{"formula": "Zr8ON10", "sg": "No. 166", "xc": "DFT-r2SCAN", "formation energy from the elements [eV per atom]": -1.9}
{"formula": "SrO2H2", "sg": "No. 62", "lab value": "formation enthalpy -959.4 kJ/mol (298 K)", "xc": "DFT-HSE06", "formation energy from the elements [eV per atom]": -1.9}
{"formula": "InYBa3S6", "sg": "No. 167", "xc": "r²SCAN+rVV10", "formation energy from the elements [eV per atom]": -2.1}
{"formula": "Bi2SrNa4", "sg": "No. 141", "xc": "HSE06+D3", "formation energy from the elements [eV per atom]": -0.6}
{"formula": "Ti6Sr2O11N2", "sg": "No. 8", "xc": "DFT-r2SCAN", "formation energy from the elements [eV per atom]": -3.1}
{"formula": "Pa2YNa3Se6", "sg": "No. 12", "xc": "r²SCAN+rVV10", "formation energy from the elements [eV per atom]": -1.6}
{"formula": "B1 CaSe", "lab value": "formation enthalpy -368.2 kJ/mol (B1, 298.15 K)", "xc": "revPBE", "formation energy from the elements [eV per atom]": -2.0}
{"formula": "Cs3InSb2", "sg": "Ibam", "xc": "r²SCAN+rVV10", "formation energy from the elements [eV per atom]": -0.6}
{"formula": "PdCoFe10", "sg": "No. 12", "xc": "DFT-HSE06", "formation energy from the elements [eV per atom]": -0.1}
{"formula": "In3TiC3", "sg": "No. 194", "xc": "DFT-PBEsol", "formation energy from the elements [eV per atom]": 0.8}
{"formula": "Ni3MgBaO8", "sg": "No. 166", "xc": "r²SCAN+U", "formation energy from the elements [eV per atom]": -1.5}
{"formula": "GaIn", "sg": "No. 59", "xc": "DFT-r2SCAN", "formation energy from the elements [eV per atom]": 0.1}
{"formula": "TlK2BO3", "sg": "No. 59", "xc": "DFT-r2SCAN", "formation energy from the elements [eV per atom]": -1.9}
{"formula": "CsCaCO3F", "sg": "No. 189", "xc": "DFT-r2SCAN", "formation energy from the elements [eV per atom]": -2.6}
{"formula": "Zn4HgSeTe4", "sg": "No. 8", "xc": "r²SCAN+SOC", "remark": "doubtful: it includes the strain energy of another functional's geometry", "formation energy from the elements [eV per atom]": -0.5}
{"formula": "Pt3V2S4Se6", "sg": "No. 156", "xc": "r²SCAN+D3(BJ)", "formation energy from the elements [eV per atom]": -0.6}
{"formula": "Cs2Ce2PuSe6", "sg": "C2/m", "xc": "r²SCAN+rVV10", "formation energy from the elements [eV per atom]": -1.9}
{"formula": "Ti5N", "sg": "No. 15", "xc": "DFT-PBEsol", "formation energy from the elements [eV per atom]": -0.7}
{"formula": "TiMnRh2", "sg": "P4/mmm", "xc": "PET-OMat-S (machine-learned potential)", "remark": "not the ground state", "formation energy from the elements [eV per atom]": -0.6}
{"formula": "FeCa2N2", "sg": "No. 12", "xc": "DFT-r2SCAN", "formation energy from the elements [eV per atom]": -0.9}
{"formula": "GaPt2Ti3", "sg": "No. 123", "xc": "optB88-vdW", "formation energy from the elements [eV per atom]": -0.8}
{"formula": "scheelite-type CaSeO4", "lab value": "CaSeO4 (phase not stated): formation enthalpy -1120 kJ/mol", "xc": "DFT-r2SCAN", "formation energy from the elements [eV per atom]": -1.8}
{"formula": "NpPdCd2O6", "sg": "No. 12", "xc": "DFT-r2SCAN", "formation energy from the elements [eV per atom]": -1.8}
{"formula": "KCeCO7P", "sg": "No. 4", "xc": "DFT-r2SCAN", "formation energy from the elements [eV per atom]": -2.5}